Computed values

As<sub>2</sub>SeS<sub>2</sub> (R-3m) by HSE06+D3 -> calculated least direct gap 1.21 eV, density 4.84 g/cm³, energy above competing phases 110 meV/atom
inverse Heusler Fe<sub>2</sub>CoGe by r2SCAN -> bulk modulus 180 GPa